First-principles data

DFT (PBE) predicts that layered LiRhO2 has a unit cell volume (hexagonal axes, 12 atoms) of 116.2 Å³ and a volume per atom of 9.683 Å³.